Q: What does HSE give for Ti$_{2}$CS (P6$_{3}$/mmc, No. 194)?
A: The conventional cell volume (8 atoms) is 97.60 Å³.

Q: What does HSE give for LaInSiGe (P3m1, No. 156)?
A: The unit cell volume (8 atoms) is 194.3 Å³.

Task: estimate the GGA-PBEsol result for SnGe (Imm2).
Answer: unit cell volume 342.4 Å³ and number of atoms in the cell 12

Task: estimate the r²SCAN result for BaMgSbH (P3m1).
Answer: unit cell volume (Z = 1) 103.2 Å³

Task: estimate the r²SCAN result for FePt$_{5}$ (P4/mmm, No. 123) (remark: doubtful).
Answer: volume of the unit cell (6 atoms) 89.21 Å³

Task: estimate the SevenNet-0 (machine-learned potential) result for Fe2P-type palladium silicide.
Answer: volume of the unit cell (Z = 3) 131.5 Å³ and volume per atom 14.61 Å³

Task: estimate the PET-OMat-S (machine-learned potential) result for natisite-type Li$_{2}$TiGeO$_{5}$.
Answer: unit cell volume (18 atoms) 200.8 Å³

Task: estimate the PBE+U result for EuCo3Al2 (P6/mmm).
Answer: cell volume (18 atoms) 280.4 Å³